{"compound": "Y6ScS8", "space_group": "Fm-3m, no. 225", "method": "DFT (r2SCAN)", "electric field gradient V_zz at Y [×10²¹ V/m²]": -0.71, "yttrium electric field gradient (EFG) asymmetry parameter": 0.06, "electric field gradient V_zz at Sc [×10²¹ V/m²]": 0.00}